Crystal & Space group & System & Method & Result \\
\hline
HfIr7 & Fm-3m & - & r2SCAN meta-GGA & reflectance at 450 nm 60 %; reflectance at 550 nm 69 %; reflectance at 633 nm 69 %; reflectance at 650 nm 69 % \\
tetragonal VNi₂Pt & I-4m2, tetragonal & - & r2SCAN meta-GGA & K0 239 GPa \\
trigonal AgScS₂ & P3m1, trigonal & - & r2SCAN meta-GGA & hull distance 0.0 meV atom⁻¹; E_coh 4.63 eV per atom; D_calc 4.31 g/cm3 \\
cubic MgScCu₂ & Fm-3m, cubic & -1% isotropic strain within the (111) plane & HSE06 hybrid DFT & lowest zone-center optical phonon frequency (negative if imaginary) 89.31 cm-1 \\
La4GaPS2 & P2/m & - & r2SCAN+rVV10 & principal component of the electric field gradient at the gallium site 7.47 ×10²¹ V/m²; electric field gradient asymmetry η at the gallium nucleus 0.17; unsigned quadrupole coupling constant (QCC) of Ga 30.9 MHz; highest NQR transition frequency for Ga 15.5 MHz; principal component of the electric field gradient at the phosphorus site 0.76 ×10²¹ V/m²; electric field gradient asymmetry η at the phosphorus nucleus 0.18 \\
YPtSb & F-43m & N on Sb's site, in the growth that favours it most & r2SCAN with HSE06 band edges & energy of formation for net charge +1 with the electron chemical potential at the VBM 5.27 eV; energy of formation for net charge 0 with the electron chemical potential at the VBM 4.33 eV; energy of formation for net charge -1 with the electron chemical potential at the VBM 4.51 eV; energy of formation for net charge -3 with the electron chemical potential at the VBM 6.19 eV; energy of formation for net charge -4 with the electron chemical potential at the VBM 7.35 eV \\
ScCuAu2 & Pmmn & - & r2SCAN meta-GGA & plasma frequency 5.41 eV; r.m.s. Fermi speed 6.62 ×10⁵ m/s; figure of merit ρ0λ 11.9 ×10⁻¹⁶ Ω m²; lowest plasma frequency ωp 4.45 eV; max. plasma freq. 5.91 eV; resistivity × MFP along the best axis 10.2 ×10⁻¹⁶ Ω m² \\
tetragonal Sc₃Mg₂Zr & P4/mmm, tetragonal & - & r2SCAN meta-GGA & Sc 3d contribution to N(EF) in states per eV per Sc atom 1.02; Zr 4d contribution to N(EF) in states per eV per Zr atom 0.93 \\
TiTaCo & Fmmm & - & r2SCAN meta-GGA & CIE L* 81; redness (a*) 1; CIELAB b* 2; C*ab 2 \\
tetragonal Na₄InBr₅ & I4/m, tetragonal & (100) surface plane, thickness t = 14.4 Å & HSE06 hybrid DFT & surface energy 0.1 J/m² \\
orthorhombic CsYZnTe₂Se & Cmcm, orthorhombic & - & r2SCAN+rVV10 & mean atomic volume 33 Å³/atom \\
orthorhombic Cr₆RuRh₅ & Immm, orthorhombic & - & r2SCAN meta-GGA & mean atomic volume 14 Å³/atom \\